At the r²SCAN level, VLiK$_2$O$_4$ (space group C2/m) (at 300 K) shows a lattice thermal conductivity (b) of 1.1 W/(m K) and a lattice thermal conductivity (c) of 1.1 W/(m K).
At the r²SCAN level, MnCN$_2$ (space group R$\bar{3}$m) (at 600 K) shows a lattice thermal conductivity of 4.2 W/(m K), an isotopically pure lattice thermal conductivity of 4.2 W/(m K), a lattice thermal conductivity in 100 nm grains of 3.7 W/(m K), a lattice thermal diffusivity of 1.4 mm²/s, an isochoric heat capacity of 3.06 MJ/(m³ K) and a heat capacity weighted anharmonic linewidth percent of frequency of 8.0.
At the r2SCAN+U level, CaV$_2$O$_{10}$P$_2$ (space group Fdd2) (at 300 K) shows a lattice thermal conductivity of 3.6 W/(m K), an isotopically pure lattice thermal conductivity of 3.6 W/(m K), a lattice thermal conductivity in 100 nm grains of 2.8 W/(m K), a lattice thermal diffusivity of 1.5 mm²/s, an isochoric heat capacity of 2.48 MJ/(m³ K) and a heat capacity weighted anharmonic linewidth percent of frequency of 2.3.
According to r2SCAN+U, Mn$_2$Ca$_3$Si$_3$O$_{12}$ (space group I4$_1$/a) (at 300 K) has a lattice thermal conductivity of 2.8 W/(m K), an isotopically pure lattice thermal conductivity of 2.8 W/(m K), a lattice thermal conductivity in 100 nm grains of 2.3 W/(m K), a lattice thermal diffusivity of 1.1 mm²/s, an isochoric heat capacity of 2.62 MJ/(m³ K) and a heat capacity weighted anharmonic linewidth percent of frequency of 1.9.
According to r2SCAN+rVV10, CdI2-type ZrTe$_2$ (at 600 K) (remark: metallic, and in good metals electrons carry most of the heat; by PBEsol + spin-orbit coupling, their part is 13 W/(m K) at 300 K; the lattice part leaves out scattering by electrons, so may be too high) has a lattice thermal conductivity of 3.1 W/(m K), an isotopically pure lattice thermal conductivity of 3.1 W/(m K), a lattice thermal conductivity in 100 nm grains of 2.4 W/(m K), a lattice thermal diffusivity of 2.3 mm²/s, an isochoric heat capacity of 1.33 MJ/(m³ K) and a heat capacity weighted anharmonic linewidth percent of frequency of 3.4.
At the r²SCAN level, ordered Cr$_2$Se$_{1.5}$S$_{1.5}$ (space group R3) (at 600 K) shows a lattice thermal conductivity (a) of 4.9 W/(m K), a lattice thermal conductivity (b) of 4.9 W/(m K) and a lattice thermal conductivity (c) of 3.3 W/(m K).
According to r²SCAN, EuAl3(BO3)4 (space group C2) (at 600 K) has a lattice thermal conductivity (a) of 3.4 W/(m K), a lattice thermal conductivity (b) of 3.4 W/(m K) and a lattice thermal conductivity (c) of 3.2 W/(m K).
According to r2SCAN+rVV10, ordered Cd$_{0.75}$Zn$_{0.25}$Te (space group I$\bar{4}$2m) (at 300 K) has a lattice thermal conductivity (a) of 4.4 W/(m K), a lattice thermal conductivity (b) of 4.4 W/(m K) and a lattice thermal conductivity (c) of 3.9 W/(m K).